DFT results

Formula & Space group & Theory & Remark & Formation energy [eV/atom] \\
\hline
perovskite CsCaCl3 & - & LDA & - & -2.51 \\
BaZn4La & F-43m & GGA-PBEsol & - & -0.17 \\
Co2Sn & Pnma & r²SCAN & - & 0.24 \\
Zr3Hf3GeSi2 & P-62m & optB86b-vdW & doubtful: it includes the strain energy of another functional's geometry & -0.72 \\
PbCu2O2 & I41/amd & MACE-MPA-0 (machine-learned potential) & - & -0.76 \\
ZrGaSn2 & I4/mmm & PET-OMAD-S (machine-learned potential) & - & -0.35 \\
Au4Zn & I4/m & r²SCAN & - & -0.10 \\
KCu(SO4)2 & P-1 & r²SCAN & - & -1.40 \\
RbKSe & F-43m & r²SCAN & - & -1.27 \\
PbSi3CGe3 & Pmm2 & r²SCAN & - & 0.27 \\
ordered Mg0.5Hg0.5Te & R3m & HSEsol & - & -0.63 \\
ordered In0.5Ga0.5N & I-42d & r²SCAN & - & -0.34 \\